First-principles data

Calculations on the 151Eu Mössbauer effect in Eu2CsI5 (space group P21/c, no. 14) with r²SCAN+rVV10 yield a mean IS (vs. EuF3) of -14.3 mm/s.